Computed values

DFT (r2SCAN) gives orthorhombic Au2Li (Cmcm) an electrons per atom (filled shells, Au 5d) of 9.8 and a band centre from the Fermi level (filled shells, Au 5d) of -4.44 eV.